First-principles data

| crystal | symmetry | method | superconducting temperature by anisotropic Eliashberg theory in r2SCAN, with any correction for spin-orbit coupling [K] |
|---|---|---|---|
| ZrMoGe | #62 | anisotropic Eliashberg theory in r2SCAN | 0.0 |
| L10 PdZn | P4/mmm | anisotropic Eliashberg theory in r2SCAN | 0.0 |